Within PET-OMat-S (machine-learned potential), corundum-type Mg4Ta2O9 is found to have a unit cell volume of 333.3 Å³ and a number of formula units Z of 2.
Within Stillinger-Weber (force field), 15R-ZnS is found to have a volume of the conventional unit cell (hexagonal axes) of 592.4 Å³, a number of formula units Z of 15 and a volume per atom of 19.75 Å³.
Within r2SCAN meta-GGA, TlPaO4 (C2/c) is found to have a volume of the conventional unit cell (24 atoms) of 324.0 Å³ and a volume per atom of 13.50 Å³.
Within DFT-LDA, La2TiBiO6 (P4/mmm) is found to have a unit-cell volume of 141.8 Å³ and a number of atoms in the cell of 10.
Ga4N3P (P-6m2, no. 187) was studied in PBE+D3(BJ), where its unit cell volume equals 119.7 Å³, its number of atoms in the cell equals 8 and its volume per atom equals 14.96 Å³.
nitratine (NaNO3) (R-3c, no. 167) was studied in DFT (PBEsol), where its volume of the unit cell (hexagonal axes, Z = 6) equals 372.2 Å³.
Zr5Bi3 (P63/mcm) was studied in r²SCAN+rVV10, where its unit cell volume equals 378.6 Å³, its number of formula units Z equals 2 and its volume per atom equals 23.66 Å³.
BiScSnO5 (I4/mmm) was studied in r²SCAN+rVV10, where its cell volume (Z = 4) equals 502.4 Å³.
Within r2SCAN meta-GGA, Ir2Au3 (I4/mmm) is found to have a unit-cell volume (Z = 2) of 161.7 Å³.
Nb3MoS8 (R3m, no. 160) was studied in DFT-LDA, where its volume of the unit cell (hexagonal axes) equals 636.4 Å³, its number of formula units Z equals 3 and its volume per atom equals 17.68 Å³.
Within r²SCAN+rVV10, V3Ni5Be8 (I4/mmm, no. 139) is found to have a volume of the unit cell (32 atoms) of 302.7 Å³ and a volume per atom of 9.460 Å³.
LiNO3 (R-3c, no. 167) was studied in LAK, where its unit cell volume (hexagonal axes, Z = 6) equals 279.6 Å³.
Within DFT-LDA, NbOS (Cmmm, no. 65) is found to have a volume of the conventional unit cell (12 atoms) of 179.3 Å³ and a volume per atom of 14.94 Å³.
HfZrTi2O8 (I-4m2, no. 119) was studied in DFT (PBE), where its volume of the conventional unit cell equals 298.7 Å³ and its number of formula units Z equals 2.
Rb4OBrI (I4mm) was studied in DFT (PBEsol), where its cell volume (14 atoms) equals 523.4 Å³ and its volume per atom equals 37.39 Å³.
Within BEEF-vdW, HfTiAuCu (P4mm) is found to have a unit cell volume of 68.99 Å³, a number of atoms in the cell of 4 and a volume per atom of 17.25 Å³.
Within AM05, B6O (R-3m) is found to have a volume of the conventional unit cell (hexagonal axes, 42 atoms) of 305.8 Å³.
Within r2SCAN meta-GGA, Pu2O2Se (P-3m1, no. 164) is found to have a unit-cell volume of 93.63 Å³ and a number of formula units Z of 1.
Ti3Au (P4/mmm, no. 123) was studied in r2SCAN meta-GGA, where its cell volume V (4 atoms) equals 68.06 Å³ and its volume per atom equals 17.02 Å³.
Within DFT (PBE), BeAl2SeS3 (R-3m, no. 166) is found to have a volume of the conventional unit cell (hexagonal axes, Z = 6) of 731.6 Å³.
vacancy-ordered double perovskite Rb2HfCl6 (Fm-3m) was studied in r2SCAN meta-GGA, where its unit cell volume equals 1058 Å³ and its number of atoms in the cell equals 36.
Within HSE06 hybrid DFT, Cd2Pb2PAs3 (C2, no. 5) is found to have a cell volume (16 atoms) of 465.7 Å³.
TiGa2 (I4_1/amd, no. 141) was studied in PET-MAD-S 1.6 (machine-learned potential), where its unit cell volume (Z = 8) equals 370.6 Å³ and its volume per atom equals 15.44 Å³.
GdScO3 (Pnma) was studied in revPBE+D3, where its volume of the unit cell equals 249.2 Å³ and its number of formula units Z equals 4.
ZnWSe4 (C2/c, no. 15) was studied in rVV10, where its unit-cell volume (24 atoms) equals 622.3 Å³.
Within r2SCAN meta-GGA, AgNO3·H2O (C2) is found to have a cell volume V (Z = 4) of 356.5 Å³.
TiCu2Al (P6_3/mmc, no. 194) was studied in r2SCAN meta-GGA, where its cell volume V equals 110.8 Å³, its number of formula units Z equals 2 and its volume per atom equals 13.86 Å³.
MgAl2GeN4 (Amm2) was studied in PET-OMAD-S (machine-learned potential), where its cell volume (Z = 2) equals 179.1 Å³.
Pd5Pt (Cmmm, no. 65) was studied in r2SCAN meta-GGA, where its unit cell volume (12 atoms) equals 179.4 Å³.
Within PET-OMat-S (machine-learned potential), Nb2Au (I4/mcm) is found to have a volume of the conventional unit cell of 223.5 Å³, a number of formula units Z of 4 and a volume per atom of 18.62 Å³.
GaAlN2 (Cm, no. 8) was studied in SevenNet-0+D3(BJ) (machine-learned potential), where its conventional cell volume equals 262.2 Å³ and its number of atoms in the cell equals 24.
Within SG4, ZnSnGeO5 (C2/c) is found to have a unit cell volume (32 atoms) of 418.5 Å³ and a volume per atom of 13.08 Å³.